First-principles data

crystal, symmetry, functional, net magnetic moment [μB/formula unit]
tetragonal palladium telluride Pd4Te, P-42_1c, LDA, 0.00
rhombohedral Fe2Ni3Pd3 intermetallic, R-3m, r²SCAN, 9.87
cubic GdMgCo4 intermetallic, F-43m, r²SCAN, 1.60
tetragonal zinc titanium nitride ZnTiN2, I4_1/amd, r²SCAN, 0.00